Computed values

| formula | symmetry | theory | remark | result |
|---|---|---|---|---|
| orthorhombic calcium titanium oxide (Ca₂TiO₄) | Pbam | hybrid DFT (HSE06) | - | total spin moment 0.00 μB/formula unit |
| monoclinic scandium niobium silicide (Sc₂Nb₃Si₄) | P2₁/c | DFT (r2SCAN) | - | total spin moment 0.00 μB/formula unit |
| cubic manganese iron aluminum oxide (Mn₆FeAlO₂) | Fm-3m | MS-B86bl | another spin order may be lower | total spin moment 21.60 μB/formula unit |
| triclinic CoTa₂F₁₂·2H₂O | P-1 | r2SCAN+U+rVV10 | the magnetic order is undecided | total spin moment per formula unit 3.00 μB |
| cubic strontium ruthenium hydride (SrRuH₃) | Pm-3m | DFT (r2SCAN) | - | total magnetic moment per formula unit 0.81 μB |
| tetragonal C₂GeMn₆Si | P4/mmm | DFT (PBE) | another spin order may be lower | magnetic moment per formula unit 5.84 μB |
| tetragonal silver copper aluminum telluride (AgCuAl₂Te₄) | I-4 | r2SCANh | - | total magnetization per formula unit 0.00 μB |
| orthorhombic potassium manganese platinum fluoride (KMnPtF₅) | Imma | PBE+U | - | magnetic moment 0.00 μB/formula unit |
| Ca2LaV2O7 | Cmc21 | DFT (r2SCAN) | - | total spin moment 0.00 μB per formula unit |
| monoclinic Mn-Ru-Ir compound MnRu₄Ir | Pm | TASK | another spin order may be lower | total spin moment 2.08 μB per formula unit |
| Li3Ge2Si4N9 | P1 | DFT (r2SCAN) | - | total spin moment 0.00 μB/formula unit |
| YFe4B | P6/mmm | DFT (r2SCAN) | - | total magnetic moment 8.39 μB per formula unit |
| orthorhombic thorium iron aluminum carbide (ThFe₂AlC) | Cmcm | DFT (r2SCAN) | - | total magnetic moment 0.00 μB per formula unit |
| rhombohedral Mn-Be compound Mn₂₃Be₆ | R3m | DFT (r2SCAN) | - | magnetic moment per formula unit 0.00 μB |
| Y2CoCrO6 | R-3 | DFT (r2SCAN) | another spin order may be lower | net magnetic moment 3.0 μB/formula unit |
| D022 Ga₃Nb | - | DFT (r2SCAN) | - | total magnetic moment 0.00 μB/formula unit |